| formula | space group | functional | remark | result |
|---|---|---|---|---|
| Ag$_2$GaBO$_4$ | I$\bar{4}$ | DFT (r2SCAN) | signs depend on the cell's orientation | lattice-mediated part of the Pockels coefficient r$_{63}$ 1.56 pm/V; lattice-mediated part of the Pockels coefficient r$_{41}$ 0.63 pm/V; lattice-mediated part of the Pockels coefficient r$_{13}$ 0.81 pm/V; lattice-mediated part of the Pockels coefficient r$_{51}$ 0.38 pm/V |
| ErAl3(BO3)4 | R32 | DFT (r2SCAN) | signs depend on the cell's orientation | lattice-mediated part of the Pockels coefficient r$_{11}$ -0.65 pm/V; lattice-mediated part of the Pockels coefficient r$_{41}$ -0.11 pm/V |
| Hf$_2$TiPt$_4$Sb$_4$ | I$\bar{4}$2m | DFT (r2SCAN) | signs depend on the cell's orientation | lattice-mediated part of the Pockels coefficient r$_{41}$ -0.55 pm/V; lattice-mediated part of the Pockels coefficient r$_{63}$ -0.58 pm/V |
| Sr$_3$CaHf$_4$O$_{12}$ | Pm | DFT (r2SCAN) | signs depend on the cell's orientation | lattice-mediated part of the Pockels coefficient r$_{11}$ -0.88 pm/V; lattice-mediated part of the Pockels coefficient r$_{62}$ 0.59 pm/V; lattice-mediated part of the Pockels coefficient r$_{42}$ -0.55 pm/V; lattice-mediated part of the Pockels coefficient r$_{31}$ 0.29 pm/V; lattice-mediated part of the Pockels coefficient r$_{53}$ 0.27 pm/V; lattice-mediated part of the Pockels coefficient r$_{13}$ -0.28 pm/V |